First-principles data

PBEsol gives Cu2CoNi in I-4m2 (remark: another spin order may be lower) a total magnetic moment of 2.07 μB/formula unit. r2SCAN gives LiCdF4 in P-1 a total magnetic moment of 1.00 μB/formula unit. r2SCAN gives KBeAs in P63/mmc a total magnetic moment of 0.00 μB/formula unit. r2SCAN predicts that V4Co2O9F3 in C2 (remark: another spin order may be lower) has a total magnetic moment of 9.0 μB/formula unit. LDA (VWN) predicts that CuNi3 in Pm-3m (remark: doubtful) has a total magnetic moment of 1.31 μB/formula unit. r2SCAN gives CIPSe in P-31c a total magnetic moment of 0.00 μB/formula unit. PBEsol gives Sc2CuS3Se in P-6m2 a total magnetic moment of 0.00 μB/formula unit. r2SCAN predicts that LiMgGeSi2N5 in P21 has a total magnetic moment of 0.00 μB/formula unit. r2SCAN+D4 predicts that bismuth oxide in C2/m has a total magnetic moment of 0.00 μB/formula unit. r2SCAN predicts that BaNb2O3 in I4/mmm has a total magnetic moment of 0.00 μB/formula unit. PBEsol predicts that Ca38Mn7Bi15N15 in P4/mmm has a total magnetic moment of 0.00 μB/formula unit. r2SCAN gives NiAs-type CoSe in P63/mmc a total magnetic moment of 1.41 μB/formula unit. r2SCAN gives KTaS2 in P63/mmc a total magnetic moment of 0.00 μB/formula unit. r2SCAN gives Si4P3H7 in P31m a total magnetic moment of 0.00 μB/formula unit. SCAN gives B19 TiPd in Pmma (remark: in its own antiferromagnetic order) a total magnetic moment of 0.00 μB/formula unit. LDA gives NaCl-type plutonium arsenide (remark: other calculations of this phase find no net moment) a total magnetic moment of 4.94 μB/formula unit. r2SCAN+rVV10 predicts that 2H-vanadium ditelluride in P63/mmc (remark: other calculations of this phase find no net moment) has a total magnetic moment of 1.04 μB/formula unit. PBE gives LaCo3Si in P4/nmm a total magnetic moment of 0.00 μB/formula unit. r2SCAN predicts that Ba3MgAl8 in Pmm2 has a total magnetic moment of 0.00 μB/formula unit. r2SCAN gives Ca2V2O7 in P41212 a total magnetic moment of 0.00 μB/formula unit. HSE03 gives SmRuGe in P4/nmm (remark: other calculations of this phase find no net moment) a total magnetic moment of 5.99 μB/formula unit. PBEsol predicts that CdHfRe2Fe2 in Pm (remark: another spin order may be lower) has a total magnetic moment of 2.56 μB/formula unit. r2SCAN+U gives Cu2Mg3O5 in C2 a total magnetic moment of 0.00 μB/formula unit. PBEsol predicts that full-Heusler Ni2TiSn has a total magnetic moment of 0.00 μB/formula unit.